Computed values

Compound	Symmetry	System	Method	Electronic specific heat coefficient [mJ/(mol K²)]
MoCrP4	Cm, monoclinic	-	PBEsol+DMFT	4.650
Ti3Si	Pm-3m, cubic	-	PBEsol+DMFT	12.832
Co2CuSn	Amm2	-	PBEsol+DMFT	29.404
Co3CuAl2	P4mm, tetragonal	under biaxial strain of -3% in the (001) plane	PBEsol+DMFT	40.416
V4AuAsN2	P-6m2, hexagonal	-	PBEsol+DMFT	18.392
Co6In2SnSb	P-6m2, hexagonal	-	PBEsol+DMFT	128.1
TiPt2	I4/mmm, tetragonal	lattice parameters set to HfPt2 values	PBEsol+DMFT	5.724
CoNi3	P-6m2, hexagonal	under biaxial strain of +1.5% in the (0001) plane	PBEsol+DMFT	77.56
Mg2CoAl	P6_3/mmc, hexagonal	-	PBEsol+DMFT	10.872
CaNiSb2	P4/nmm	-	PBEsol+DMFT	5.352
WRu5	-	(10-10) film, ~8 Å thick ({11-20} of the parent hexagonal lattice), outermost Ru replaced by Co	PBEsol+DMFT	71.94
Cr4Al3	I4/mmm, tetragonal	(001) biaxial strain, ε∥ = +1.6%, ε⊥ = 0	PBEsol+DMFT	23.541
TaVB4	Pmma	-	PBEsol+DMFT	7.608
NbCu	Pmmn, orthorhombic	-	PBEsol+DMFT	3.234
Ni2AuSn2	P3m1, trigonal	pressure: 3 GPa	PBEsol+DMFT	5.535
VZn2Ga	P4/mmm, tetragonal	-	PBEsol+DMFT	4.468